Computed values

crystal  space group  system  method  remark  result
orthorhombic MgGeN2  Pna21  Ge on N's site, site 4a at 0.1 0.14 0.41  r²SCAN with HSE06 band edges  further charges may be stable  zero phonon line (hole capture at charge -1) 2.84 eV; relaxation energy (hole capture at charge -1) 0.54 eV; mean phonon energy (hole capture at charge -1) 61 meV; lower bound on the Huang Rhys factor (hole capture at charge -1) 8.9; classical barrier to nonradiative capture (hole capture at charge -1) 2.42 eV; emission peak if radiative (hole capture at charge -1) 2.29 eV
cubic Hf3N4  I-43d  V on Hf's site  r²SCAN with HSE06 band edges  -  zero phonon line (hole capture at charge -1) 1.19 eV; relaxation energy (hole capture at charge -1) 0.47 eV; mean phonon energy (hole capture at charge -1) 56 meV; classical barrier to nonradiative capture (hole capture at charge -1) 0.28 eV; emission peak if radiative (hole capture at charge -1) 0.73 eV; emission width at 300 K (hole capture at charge -1) 0.43 eV
BaSi₇N₁₀  Pc  substitutional Pr impurity at the Ba site  r²SCAN with HSE06 band edges  -  zero phonon line (hole capture at charge 0) 3.92 eV; relaxation energy (hole capture at charge 0) 0.91 eV; mean phonon energy (hole capture at charge 0) 66 meV; classical barrier to nonradiative capture (hole capture at charge 0) 2.47 eV; emission peak if radiative (hole capture at charge 0) 3.00 eV; emission width at 300 K (hole capture at charge 0) 0.62 eV
Mg4Nb2O9  P-3c1  Dy on Mg's site, site 4d at 1/3 2/3 0.31  r²SCAN with HSE06 band edges  further charges may be stable  zero phonon line (hole capture at charge 0) 4.33 eV; relaxation energy (hole capture at charge 0) 1.08 eV; mean phonon energy (hole capture at charge 0) 76 meV; lower bound on the Huang Rhys factor (hole capture at charge 0) 14.2; classical barrier to nonradiative capture (hole capture at charge 0) 2.44 eV; emission peak if radiative (hole capture at charge 0) 3.25 eV
tilasite (CaMg(AsO₄)F)  -  substitutional N impurity at the O site, 8f (0.11, 0.22, 0.62)  r²SCAN with HSE06 band edges  -  zero phonon line (electron capture at charge 0) 3.41 eV; relaxation energy (electron capture at charge 0) 1.73 eV; mean phonon energy (electron capture at charge 0) 55 meV; lower bound on the Huang Rhys factor (electron capture at charge 0) 31.4; classical barrier to nonradiative capture (electron capture at charge 0) 0.41 eV; emission peak if radiative (electron capture at charge 0) 1.68 eV
pseudobrookite MgTi₂O₅  -  interstitial Mg  r²SCAN with HSE06 band edges  further charges may be stable  zero phonon line (hole capture at charge +1) 3.99 eV; relaxation energy (hole capture at charge +1) 0.60 eV; mean phonon energy (hole capture at charge +1) 82 meV; lower bound on the Huang Rhys factor (hole capture at charge +1) 7.3; classical barrier to nonradiative capture (hole capture at charge +1) 4.81 eV; emission peak if radiative (hole capture at charge +1) 3.39 eV
Ca4GeN4  P21/c  interstitial H  r²SCAN with HSE06 band edges  -  zero phonon line (electron capture at charge 0) 1.28 eV; relaxation energy (electron capture at charge 0) 1.83 eV
BiInS₃  Pnma  H interstitial defect  r²SCAN+rVV10 with HSE06 band edges  further charges may be stable  zero phonon line (hole capture at charge -1) 2.02 eV; relaxation energy (hole capture at charge -1) 1.61 eV